compound & symmetry & case & functional & result \\
\hline
Ag15In4Sb & P4/mmm & - & r2SCAN & mean atoms-in-molecules (AIM) basin volume for Ag 18.3 Å^3; mean atoms-in-molecules (AIM) basin volume for In 18.4 Å^3; mean atoms-in-molecules (AIM) basin volume for Sb 23.0 Å^3 \\
SnN$_{2}$S$_{2}$ & C2/m & hole-type charge carriers & HSE06 with spin–orbit coupling & Seebeck coefficient at 600 K and a carrier concentration of 1e+18 cm⁻³ 755 uV/K; Seebeck coefficient at 600 K and a carrier concentration of 1e+19 cm⁻³ 556 uV/K; Seebeck coefficient at 600 K and a carrier concentration of 1e+20 cm⁻³ 358 uV/K; Seebeck coefficient at 600 K and a carrier concentration of 1e+21 cm⁻³ 162 uV/K \\